Computed values

1. C12H8O3S in P-1: r2SCAN+rVV10 mean Bader charge (C) 0.04 e, mean Bader charge (H) 0.09 e, mean Bader charge (O) -1.31 e, mean Bader charge (S) 2.68 e
2. tetragonal CePdAl3: r2SCAN+D3(BJ) energy of formation -0.66 eV/atom
3. ordered Cd0.5Zn0.5O in Pc, no. 7: DFT (r2SCAN) r2SCAN gap without the coupling 0.47 eV
4. V3Zn2C in P4_132, no. 213: DFT (r2SCAN) unscreened plasma energy of free electrons 2.68 eV, lowest plasmon 17.65 eV, plasmonic quality −ε1/ε2 at 633 nm 0.00, sunlight absorbed by an opaque piece 43 %, daylight through a 10 nm film 22 %, mean interband ε2 from 800 to 2500 nm 35
5. Ti8Cu3Ag in P4/mmm, no. 123: DFT (r2SCAN) nearest neighbours (Ti–Cu) 2.68 Å, nearest neighbours (Ti–Ti) 2.79 Å, nearest neighbours (Ti–Ag) 2.91 Å
6. Sr5Au2 in C2/c, no. 15: DFT (r2SCAN) mean Bader basin volume (Sr) 30.7 Å³, mean Bader basin volume (Au) 60.8 Å³
7. BaZnS2 in Pnma, no. 62, (101) facet: DFT (r2SCAN) surface energy 0.48 J/m2
8. Nb2Pt9Zn in P4/mmm, no. 123: DFT (r2SCAN) states at the Fermi level per eV per atom of its element (Nb 4d) 0.45, states at the Fermi level per eV per atom of its element (Pt 5d) 0.15, states at the Fermi level per eV per atom of its element (Zn 3d) 0.001
9. Li2PbSnCl8 in P-1, no. 2: r2SCAN+rVV10 electrons per atom (filled shells, Cl 3p) 5.5, band centre from the valence band top (filled shells, Cl 3p) -1.84 eV
10. YSiTe3 in P-1, no. 2: DFT (r2SCAN) density 4.67 g/cm³, energy above competing phases -19 meV/atom, cohesive energy 4.05 eV/atom
11. Pb2B2O5 in P1, interstitial H: hybrid DFT (HSE06) transition level above valence band (+1/-1) 2.97 eV, transition level below conduction band (+1/-1) 0.79 eV
12. Sc3MgAu4 in R-3m, no. 166: DFT (r2SCAN) unscreened plasma energy of free electrons 4.80 eV, least unscreened plasma energy over polarisations 4.31 eV, lowest plasmon 11.91 eV, plasmonic quality −ε1/ε2 at 633 nm 0.87, sunlight absorbed by an opaque piece 35 %, daylight through a 10 nm film 52 %
13. YF3(010) deposited on HfSiO4(101): r2SCAN+rVV10 work of separation 0.973 J/m², shortest distance across 2.15 Å, interface dipole 0.123 eV
14. β-Ga2O3 in C2/m, Ge on Ga's site next to a vacancy of Ga: hybrid DFT (HSE06) metastable transition level above valence band (0/-1) 1.62 eV, metastable transition level below conduction band (0/-1) 2.56 eV, metastable transition level above valence band (-1/-2) 1.55 eV, metastable transition level below conduction band (-1/-2) 2.63 eV
15. LaCo3Si7 in R-3c, no. 167: DFT (r2SCAN) interband ε2 (3 eV) 23, interband ε2 (5 eV) 18
16. AgCd3InTeSe4 in Cm, no. 8: hybrid DFT (HSE06) calculated least direct gap 1.04 eV, calculated band gap with spin-orbit coupling 0.97 eV